Calculated properties

Calculations on Au$_{2}$SnPSb in #38 with PBEsol yield a unit-cell volume (20 atoms) of 497.8 Å³.
Calculations on BaPt$_{4}$O$_{8}$ in #166 with PBEsol yield a unit cell volume (hexagonal axes) of 629.4 Å³, a number of formula units Z of 3 and a volume per atom of 16.14 Å³.
With r2SCAN, we obtain for Cu$_{4}$HfO$_{4}$ in #4 a volume of the unit cell (72 atoms) of 865.4 Å³.
Calculations on NbPtGe in #11 with r2SCAN yield a cell volume (6 atoms) of 97.08 Å³.
Calculations on Co$_{2}$PtGa$_{3}$ in #123 with r2SCAN yield a unit-cell volume of 75.67 Å³ and a number of atoms in the cell of 6.
With r2SCAN+U+rVV10, we obtain for Ga$_{2}$VCl$_{8}$ in #15 a unit cell volume (Z = 4) of 1104 Å³ and a volume per atom of 25.10 Å³.
Calculations on Cs$_{2}$NaAsBrCl$_{5}$ in #107 with r2SCAN-L yield a unit-cell volume (Z = 2) of 588.3 Å³ and a volume per atom of 29.42 Å³.
Calculations on Au7P10I in P-62m with r2SCAN yield a unit-cell volume (18 atoms) of 378.7 Å³ and a volume per atom of 21.04 Å³.
With PET-OMat-S (machine-learned potential), we obtain for CdZn$_{3}$S$_{4}$ in #6 a unit-cell volume (8 atoms) of 172.9 Å³.
Calculations on In$_{2}$PAs in #160 with PBEsol yield a volume of the conventional unit cell (hexagonal axes) of 642.3 Å³ and a number of atoms in the cell of 24.
With r2SCAN, we obtain for Ca$_{15}$OsO$_{16}$ in #123 a unit-cell volume of 428.5 Å³ and a number of atoms in the cell of 32.
With r2SCAN, we obtain for Ta$_{2}$MnAl$_{3}$ in #166 a unit cell volume (hexagonal axes) of 274.0 Å³ and a number of atoms in the cell of 18.
With r2SCAN, we obtain for Pd$_{5}$Se$_{8}$ in #216 a volume of the conventional unit cell (Z = 4) of 1154 Å³.
Calculations on Ni$_{9}$Al$_{2}$Ge in #164 with PBEsol yield a unit cell volume (12 atoms) of 131.0 Å³ and a volume per atom of 10.92 Å³.
Calculations on Cd$_{5}$Se$_{4}$Te in #44 with optB88-vdW yield a volume of the conventional unit cell of 626.8 Å³, a number of formula units Z of 2 and a volume per atom of 31.34 Å³.
With r2SCAN, we obtain for Ni$_{2}$In$_{3}$ in #164 a unit-cell volume (5 atoms) of 87.97 Å³.